First-principles data

We ran r²SCAN on CaP₂S₆ [C2/c] and found that its specific heat at constant volume at 298 K is 0.648 J/(g K).
We ran r²SCAN on Sr₆GeO₈ [Fm-3m] and found that its specific heat at constant volume at 298 K is 0.444 J/(g K).
We ran r²SCAN on Zn2Ge2AsP3 [C2] and found that its specific heat at constant volume at 298 K is 0.400 J/(g K).
We ran r²SCAN on Mg₃CaSi₄O₁₂ [C2] and found that its specific heat at constant volume at 298 K is 0.779 J/(g K).
We ran r²SCAN on Y2ZnTiO6 [R3] and found that its specific heat at constant volume at 298 K is 0.507 J/(g K).
We ran r²SCAN on HfCrAgS₄ [Cm] and found that its specific heat at constant volume at 298 K is 0.341 J/(g K).
When TiBa₂Se₄ [P2₁/m] is calculated with r2SCAN+rVV10, the specific heat at constant volume at 298 K is 0.260 J/(g K).
We ran r²SCAN on ZrZnSr₂S₅ [Cmc2₁] and found that its specific heat at constant volume at 298 K is 0.422 J/(g K).
When defect chalcopyrite zinc gallium telluride is calculated with r2SCAN+rVV10, the specific heat at constant volume at 298 K is 0.235 J/(g K).
We ran r²SCAN on Sr₂NF (strontium nitride fluoride) [R-3m] and found that its specific heat at constant volume at 298 K is 0.438 J/(g K).
When CoK₆S₄ [P6₃mc] is calculated with r2SCAN+rVV10, the specific heat at constant volume at 298 K is 0.620 J/(g K).
When Si₂Se₃S [Cm] is calculated with r2SCAN+rVV10, the specific heat at constant volume at 298 K is 0.398 J/(g K).